{"compound": "monoclinic C3H7N3O4S", "space_group": "#14", "method": "r²SCAN+rVV10 shifted to the HSE06 gap", "onset of direct absorption at 1 per μm [eV]": 6.42, "calculated onset above band gap [eV]": 0.11, "onset of direct absorption at 10 per μm [eV]": 6.50, "direct absorption at 589 nm [per μm]": 0.00, "efficiency of an ideal solar cell 0.5 μm thick by direct absorption [%]": 0.0}
{"compound": "orthorhombic ordered BaTe0.75Se0.25", "space_group": "#65", "system": "at 300 K", "method": "r²SCAN+rVV10", "lattice thermal conductivity (a) [W/(m K)]": 4.9, "lattice thermal conductivity (b) [W/(m K)]": 4.4, "lattice thermal conductivity (c) [W/(m K)]": 5.1}
{"compound": "cubic La2AgIn", "space_group": "#225", "method": "r2SCAN meta-GGA", "magnetisation [T]": 0.032, "spin polarisation at Fermi level [%]": 44}
{"compound": "orthorhombic KTlCdSnSe4", "space_group": "#23", "method": "revTPSS", "formation energy [eV per atom]": -0.69}